Simulation summary

MgHgSeTe in P3m1; DFT (r2SCAN); conventional cell volume 250.7 Å³; number of formula units Z 2; volume per atom 31.34 Å³